First-principles data

We ran r2SCAN meta-GGA on AlFe6Ge [No. 166] and found that its conventional cell volume (hexagonal axes, Z = 3) is 288.2 Å³.
When Hg2Cu2SF6 [No. 227] is calculated with r2SCAN meta-GGA, the conventional cell volume (88 atoms) is 1239 Å³.
We ran r2SCAN meta-GGA on Rh2YLu [No. 38] and found that its unit-cell volume is 162.6 Å³ and its number of formula units Z is 2.
When BiI3-type AsI3 is calculated with r²SCAN+D4, the unit-cell volume (hexagonal axes, 24 atoms) is 951.6 Å³.